Calculated properties

## Pd8Sb2As (space group C2/m)
DFT (r2SCAN) results
unscreened plasma energy of free electrons: 4.22 eV
least unscreened plasma energy over polarisations: 3.07 eV
plasmonic quality −ε1/ε2 at 633 nm: 0.24
sunlight absorbed by an opaque piece: 41 %
daylight through a 10 nm film: 31 %
width of hyperbolic range: 0.00 eV

## La₂Ag₄Zn₅ (space group #69)
DFT (r2SCAN) results
unscreened plasma energy of free electrons: 3.82 eV
least unscreened plasma energy over polarisations: 3.30 eV
lowest plasmon: 11.34 eV
plasmonic quality −ε1/ε2 at 633 nm: 0.37
sunlight absorbed by an opaque piece: 37 %
daylight through a 10 nm film: 28 %